Computed values

Q: What does r²SCAN give for Al$_2$LaAs$_3$ (Cmc2$_1$)?
A: The net moment per formula unit is 0.00 μB.

Task: estimate the HISS result for Fe$_3$Mn$_5$Nb$_8$ (Pm$\bar{3}$m) (remark: another spin order may be lower).
Answer: net moment per formula unit 3.39 μB